## Ti13Sn3 (Amm2)
r2SCAN results
magnetic moment: 0.0 μ_B/atom

## RuRb3H6 (Fm-3m), at 3 gigapascals
r2SCAN results
magnetic moment: 0.1 μ_B/atom

## AgCoSc2 (P4/mmm), at 6 gigapascals
LDA results
magnetic moment: 0.1 μ_B/atom

## BaRhSO6 (P312), +2.25% shear strain between [0001] and [11-20]
N12 results
magnetic moment: 0.1 μ_B/atom

## Al2MgGeN4 (Pc)
r2SCAN results
magnetic moment: 0.0 μ_B/atom

## VOBr (Pmmn)
r²SCAN+U+rVV10 results
magnetic moment: 0.0 μ_B/atom

## PdTeICl (P-1)
rev-vdW-DF2 results
magnetic moment: 0.0 μ_B/atom

## Be2BN (R-3m)
r2SCAN results
magnetic moment: 0.0 μ_B/atom

## Cr3Rh7 (Amm2)
r2SCAN results
remark: the magnetic order is undecided
magnetic moment: 0.1 μ_B/atom

## SnCu2SeS2 (Cc)
r²SCAN+rVV10 results
magnetic moment: 0.0 μ_B/atom

## CdBiF6 (P-31c)
r2SCAN results
magnetic moment: 0.0 μ_B/atom

## Fe3Sn, (10-10) film, about 9 Å thick, with Ga for the outermost Sn
HSE03 results
magnetic moment: 2.1 μ_B/atom

## Bi2Sn2S5 (P-3m1)
r²SCAN+rVV10 results
magnetic moment: 0.0 μ_B/atom

## RuOF (P21/c)
r2SCAN results
magnetic moment: 0.0 μ_B/atom

## Ni5Co (P-6m2)
r2SCAN results
magnetic moment: 0.9 μ_B/atom

## Cr3AlZn2Se8 (R-3m)
r2SCAN results
magnetic moment: 0.0 μ_B/atom

## RbNa2Fe3(P2O7)2Cl (C2/c)
r²SCAN+U results
magnetic moment: 0.0 μ_B/atom

## Y2CoPd (P4/mmm)
r2SCAN results
magnetic moment: 0.2 μ_B/atom

## MoTi23N25Br12F11 (Pmm2)
r²SCAN+rVV10 results
magnetic moment: 0.0 μ_B/atom

## Ti4AgIn (Cmmm)
r2SCAN results
magnetic moment: 0.0 μ_B/atom

## OsFr3F7 (P4/mbm)
r2SCAN results
magnetic moment: 0.2 μ_B/atom

## Cr4AsP (P4/mmm), 1 + 1 superlattice
PBEsol+SOC results
remark: not the ground state
magnetic moment: 1.2 μ_B/atom

## Au3V2 (P4/nmm)
r2SCAN results
magnetic moment: 0.0 μ_B/atom

## Sr2LaRu3O9 (P-3m1)
HSE06 results
magnetic moment: 0.3 μ_B/atom